DFT results

With r2SCAN+U, we obtain for Na2Cu3Ge4O12 (space group P-1) a field gradient Vzz (Na) of -0.86 ×10²¹ V/m², a field gradient's asymmetry (Na) of 0.86, a quadrupole coupling size (Na) of 2.16 MHz and a highest NQR line (Na) of 1.20 MHz.

Calculations on AgTeSeO6 (space group P-31c) with DFT-r2SCAN yield a field gradient Vzz (O) of -12.8 ×10²¹ V/m², a field gradient's asymmetry (O) of 0.83, a quadrupole coupling size (O) of 7.94 MHz and a highest NQR line (O) of 2.16 MHz.